Fe$_{8}$Co$_{2}$Ge (C2/m) | r²SCAN | compression modulus: 178 GPa
Sc3MgFe2 (P4/mmm) | r²SCAN | compression modulus: 66 GPa
Ti$_{3}$TaC (C2/m) | r²SCAN | compression modulus: 162 GPa
Ta2W5 (R-3m) | r²SCAN | compression modulus: 286 GPa